DFT results

1. magnesium chromium hydride MgCrH6 (R-3, no. 148): PBEsol magnetic moment per atom 0.3 Bohr magnetons per atom